Calculated properties

compound	space group	method	result
AuPdO2	#12	DFT-r2SCAN	volume of the unit cell (16 atoms) 221.9 Å³
CoMnHfGe	#216	DFT-r2SCAN	volume of the unit cell (Z = 4) 212.4 Å³
Hf2InC MAX phase	P63/mmc	DFT-r2SCAN	volume of the unit cell 140.5 Å³; number of formula units Z 2; volume per atom 17.56 Å³
AlGa2AsSe3	#8	MS2	volume of the unit cell (Z = 2) 345.2 Å³; volume per atom 24.66 Å³